DFT results

Calculations on the LuAgSn(10-10) surface [P-62m] (terminated by half a plane of LuAgSn over Ag) with r2SCAN yield a vertical relaxation of surface silver (negative towards the centre of the slab) of -0.33 angstrom, a vertical relaxation of surface tin (negative towards the centre of the slab) of 0.36 angstrom and a vertical relaxation of surface lutetium (negative towards the centre of the slab) of -0.19 angstrom.